Simulation summary

r2SCAN run on hexagonal RhNb3S6 in No. 182 finished: rhodium 4d density of states at the Fermi energy per eV per rhodium atom = 0.68, niobium 4d density of states at the Fermi energy per eV per niobium atom = 0.45, sulfur 3p density of states at the Fermi energy per eV per sulfur atom = 0.12
r2SCAN+rVV10 run on tetragonal Sr2PbTeSe2 in No. 139 finished: G = 27 GPa, E = 67 GPa
r2SCAN+rVV10 run on monoclinic CeCI in No. 12 finished: ΔHf = -1.03 eV atom⁻¹
r2SCAN run on phase Egg (AlSiO3(OH)) finished: Al a-axis RMS displacement at 298 K = 0.055 Å, Al rms displacement from equilibrium along b, ⟨u_b²⟩^(1/2), at 298 K = 0.060 Å, root mean square atomic displacement (Al, ∥ c, 298 K) = 0.051 Å, H a-axis RMS displacement at 298 K = 0.126 Å, H rms displacement from equilibrium along b, ⟨u_b²⟩^(1/2), at 298 K = 0.119 Å, root mean square atomic displacement (H, ∥ c, 298 K) = 0.108 Å
EAM (force field) run on orthorhombic ZrCo5 in No. 65 finished: lowest q = 0 optical phonon frequency ν_opt (minus sign if imaginary) = 129.8 cm^-1
r2SCAN+SOC run on ScSe2 in C2/m, holes (remark: The undoped crystal's own electrons and holes change the coefficient by 10 μV/K or more up to 10¹⁹ per cm³ at 600 K and up to 10¹⁹ at 900 K, and the second set's often at heavier doping and lower temperature too. Those values hang on the gap, and on giving electrons and holes the same relaxation time. r2SCAN usually makes a gap too narrow. HSE06 gives these bands a gap of 0.87 eV) finished: Seebeck coefficient S at T = 900 K and doping concentration 1e+18 cm⁻³ = 17 μV K⁻¹, Seebeck coefficient S at T = 900 K and doping concentration 1e+19 cm⁻³ = 160 μV K⁻¹, Seebeck coefficient S at T = 900 K and doping concentration 1e+20 cm⁻³ = 229 μV K⁻¹, Seebeck coefficient S at T = 900 K and doping concentration 1e+21 cm⁻³ = 112 μV K⁻¹
r2SCAN run on orthorhombic Ta2CoP in No. 38 finished: tantalum 5d density of states at the Fermi energy per eV per tantalum atom = 0.84, cobalt 3d density of states at the Fermi energy per eV per cobalt atom = 1.09, phosphorus 3p density of states at the Fermi energy per eV per phosphorus atom = 0.12
HSE06 run on trigonal IrSe2F in No. 156 finished: theoretical Eg = 1.93 eV
r2SCAN+rVV10 run on monoclinic Cu2CdSnTeSe3 in No. 8 finished: single-crystal elastic constant C46 = -0.3 GPa
r2SCAN run on LaNiSi2 in Cmcm, neutral Ni vacancy, Ni-rich finished: unrelaxed defect formation energy = 2.27 eV, net magnetic moment change Δμ = 0.0 μ_B
r2SCAN+U run on triclinic Bi2FeTiO6 in No. 1 finished: mean on-site interatomic force constant (IFC) for Bi = 177 N/m, mean on-site interatomic force constant (IFC) for Fe = 152 N/m, mean on-site interatomic force constant (IFC) for Ti = 334 N/m, mean on-site interatomic force constant (IFC) for O = 154 N/m
HSE06 run on monoclinic Zn2Sb2O7 in No. 12 finished: theoretical Eg = 3.32 eV
r2SCAN+rVV10 run on monoclinic Ra3Mg2As4 in No. 12 finished: EFG tensor eigenvalue Vzz for Mg = 0.79 ×10²¹ V/m², asymmetry parameter of the electric field gradient at Mg = 0.82, Mg quadrupolar coupling constant CQ (absolute value) = 3.80 MHz, highest Mg NQR frequency = 1.04 MHz
r2SCAN+rVV10 with HSE06 band edges run on Pmn21 Cu2MgSiSe4(110) on P21/c HfO2(10-1) finished: valence band offset Ev(film) − Ev(substrate) = 2.80 eV, conduction band offset Ec(film) − Ec(substrate) = -0.747 eV
r2SCAN run on orthorhombic YScPdGa in No. 38 finished: single-crystal elastic constant C11 = 133 GPa, single-crystal elastic constant C12 = 70.2 GPa, single-crystal elastic constant C13 = 60.8 GPa, single-crystal elastic constant C22 = 108 GPa, single-crystal elastic constant C23 = 48.5 GPa, single-crystal elastic constant C33 = 143 GPa
r2SCAN+rVV10 run on trigonal SnGeTe3 in No. 162, ε_biax = -3% in the (0001) plane, all other strains zero finished: density of states N(E) averaged over approximately EF ± 0.2 eV = 0.299 states/eV per atom, energy difference ΔE with respect to the unstrained lattice = 17.68 meV atom⁻¹, mean in-plane stress σ∥ (positive = tensile) = -3.094 GPa